Task: estimate the DFT (r2SCAN) result for CeFe₃B₂ (Cmmm, No. 65).
Answer: volume 12 Å3/atom

Q: What does PET-OMat-S (machine-learned potential) give for Mo2Ag2NiAl3 (P4mm)?
A: The formation energy from the elements is 0.1 eV per atom.

Task: estimate the DFT (r2SCAN) result for YCu$_4$Si$_3$ (P4/mmm).
Answer: elastic constant C$_{11}$ 225 GPa, elastic constant C$_{12}$ 58.7 GPa, elastic constant C$_{13}$ 88.3 GPa, elastic constant C$_{33}$ 220 GPa, elastic constant C$_{44}$ 66.5 GPa and elastic constant C$_{66}$ 49.4 GPa

Q: What does DFT (r2SCAN) give for cubic UNi$_2$Sn?
A: The shear modulus is 36.8 GPa, the Young's modulus E is 101 GPa, the Poisson's ratio σ is 0.37, the theoretical density is 11.5 g/cc, the K is 134 GPa and the universal anisotropy index (5G_V/G$_R$ + K$_V$/K$_R$ − 6) is 0.42.

Task: estimate the hybrid DFT (HSE06) result for AlGeSe$_3$ (P$\bar{3}$1m).
Answer: theoretical electronic band gap 2.1 eV

Task: estimate the DFT (r2SCAN) result for ReAlSi (P4/nmm).
Answer: hole eff. mass (ab plane) 0.25 m_0

Q: What does DFT (r2SCAN) give for ZnIn (P2$_1$/m)?
A: The formation energy from the elements is 0.0 eV per atom.

Q: What does r2SCAN shifted to the HSE06 gap give for Na$_2$SnTeO$_6$ (P2$_1$/c)?
A: The n$_∞$ is 1.90, the high-frequency dielectric constant ε$_∞$ is 3.63, the real refractive index (589 nm) is 1.96, the Δn (long-wavelength limit) is 0.001, the birefringence value (Δn) at λ = 589 nm is 0.001 and the Abbe value is 23.

Q: What does DFT (r2SCAN) give for samarium(III) nitride (SmN) (Fm$\bar{3}$m)?
A: The lattice thermal conductivity along the most conductive direction at 300 K (BTE, r2SCAN) is 11.13 W/m-K and the κ$_L$(isotopically pure)/κ$_L$(natural) − 1 (r2SCAN, 300 K) is 2.67 %.

Q: What does r2SCAN+rVV10 give for InSbO$_3$ (P2$_1$/c)?
A: The formation energy from the elements is -1.6 eV per atom.

Q: What does DFT (r2SCAN) give for BaCu4Ga2 (I4/mcm)?
A: The optical reflectivity R at 450 nm is 47 %, the optical reflectivity R at 550 nm is 46 %, the optical reflectivity R at 633 nm is 53 % and the optical reflectivity R at 650 nm is 56 %.

Q: What does r2SCAN+U+rVV10 give for Ga2SnVO4 (P2/c) (remark: the magnetic order is undecided)?
A: The highest magnetic moment on any atom is 1.50 Bohr magnetons, the net magnetization is 0.00 T, the absolute spin polarisation at the Fermi level is 0.00 % and the E(lowest non-FM order) − E(FM) is -7 meV per magnetic atom.

Q: What does DFT (r2SCAN) give for HfTiSbP (P$\bar{3}$m1)?
A: The DOS at the Fermi level (SOC included) is 0.28 per eV per atom.

Q: What does r2SCAN shifted to the HSE06 gap give for LiBaGaAs$_2$ (C2/m)?
A: The theoretical absorption onset energy minus bandgap is 0.17 eV, the lowest photon energy with direct absorption coefficient α$_{dir}$ ≥ 10 μm⁻¹ is 2.27 eV, the α at 589 nm (direct transitions only) is 9.1 per μm and the ideal solar cell efficiency η (thickness L = 0.5 μm, direct absorption) is 24.8 %.

Q: What does DFT (r2SCAN) give for ThB2C (R-3m)?
A: The interband contribution to ε$_2$ at 0.5 eV is 12, the interband contribution to ε$_2$ at 0.75 eV is 14, the interband contribution to ε$_2$ at 1 eV is 14, the interband contribution to ε$_2$ at 1.25 eV is 20, the interband contribution to ε$_2$ at 1.5 eV is 16 and the interband contribution to ε$_2$ at 2 eV is 18.

Task: estimate the DFT (r2SCAN) result for Y2AuZn3 (Fmmm).
Answer: lightness (L*) 82, a* coordinate in CIELAB color space -3, CIE b* 23 and CIELAB chroma C* 23

Task: estimate the DFT (r2SCAN) result for barium aluminum borate difluoride (BaAl(BO$_3$)F$_2$) (P$\bar{6}$2c).
Answer: high-frequency dielectric constant ε$_∞$ 2.67, ε$_0$ − ε$_∞$ 6.24, optical index n 1.63, linear birefringence 0.038, below-bandgap Fresnel reflectance 0.058 and electronic contribution to the polarizability 8.27 Å³ per formula unit

Q: What does DFT (r2SCAN) give for YRh$_2$Ga$_2$ (I4/mmm)?
A: The interband contribution to ε$_2$ at 0.5 eV is 42, the interband contribution to ε$_2$ at 0.75 eV is 25, the interband contribution to ε$_2$ at 1 eV is 21, the interband contribution to ε$_2$ at 1.25 eV is 22, the interband contribution to ε$_2$ at 1.5 eV is 20 and the interband contribution to ε$_2$ at 2 eV is 18.

Q: What does DFT (r2SCAN) give for MgAg$_6$Au (P4/mmm)?
A: The plasma frequency ω$_p$ is 7.47 eV, the r.m.s. Fermi speed is 11.8 ×10⁵ m/s, the ρ$_{0λ}$ product is 10.7 ×10⁻¹⁶ Ω m², the min. plasma freq. is 7.12 eV, the largest principal plasma frequency is 7.63 eV and the electrical resistivity times electron mean free path (ρ·λ) for transport along the best axis is 10.2 ×10⁻¹⁶ Ω m².

Task: estimate the r2SCAN shifted to the HSE06 gap result for SrEuTiO$_4$ (I4mm).
Answer: n$_∞$ 3.24, high-frequency dielectric constant ε$_∞$ 10.5, real refractive index (589 nm) 1.52, Δn (long-wavelength limit) 0.890, birefringence value (Δn) at λ = 589 nm 0.548 and lowest photon energy with direct absorption coefficient α$_{dir}$ ≥ 1 μm⁻¹ 0.83 eV

Q: What does r2SCAN+U and HSE06 give for pyrochlore Er$_2$V$_2$O$_7$?
A: The highest polar longitudinal optical phonon frequency is 743 1/cm.

Task: estimate the DFT (PBEsol) result for YRh4Si2 (Pnma).
Answer: unscreened plasma frequency 2.2 eV, v$_F$,rms 0.26 ×10⁶ m/s, electron–phonon coupling-weighted log-average phonon energy ħω_log 15 meV, α²F(ω)/ω-weighted RMS phonon energy 21 meV, EPC constant λ × second moment of the phonon energy ⟨ω²⟩ 110 meV² and median phonon energy weighted by α²F(ω)/ω 15 meV

Q: What does DFT (r2SCAN) give for TlInCd$_2$F$_4$Cl$_2$ (I4mm) (at 1 GPa)?
A: The volumetric change is -2.228 %.

Task: estimate the DFT (r2SCAN) result for AcMgTlH (P4/nmm).
Answer: N(E$_F$) 0.39 per eV per atom